First-principles data

Formula  Space group  Case  Functional  Result
Sr2Na3SbO6  C2/m, #12  -  r2SCAN  hole eff. mass (b direction) 2.9 m_0; hole effective mass along [100] 3.2 m_0; out-of-plane hole effective mass (⊥ ab) 13 m_0
Sc4Co4Ga  C2/m  -  r2SCAN  electric field gradient V_zz at Ga 11.3 ×10²¹ V/m²; electric field gradient asymmetry η at the gallium nucleus 0.77; magnitude of the Ga quadrupole coupling constant 46.5 MHz; highest Ga NQR frequency 25.5 MHz
ML WSSe (Se side down)/Cd(0001)  -  -  r2SCAN+rVV10  work of separation without relaxation 0.410 J/m^2; out-of-plane spacing between the 2D layer and the electrode 3.39 Å; contact work function 3.90 eV; change in vacuum level upon adsorption of the 2D material 0.769 eV
Cu2CdSiTe4  Ama2  +2.25% shear strain between [100] and [010]  PBEsol+D3(BJ)  direction-averaged hole mass m_h (harmonic mean) 0.161 m_0
AgAu5Si  P4/mmm  -  r2SCAN  atomic volume 17.6 Å³ per atom
Fe6Mn2Ta(11-23) surface  R-3, #148  -  r2SCAN  electron work function 4.03 eV
AgCs3Se2  R-3c, #167  -  r2SCAN+rVV10  ρ_calc 4.22 g/cm³; decomposition energy ΔE_d (compound minus competing phases) -9 meV atom⁻¹; cohesive energy 2.89 eV per atom
Y3NCl6  P-1, #2  -  r2SCAN  energy above the convex hull 3 meV atom⁻¹; cohesive energy 5.02 eV per atom; ρ_calc 3.46 g/cm³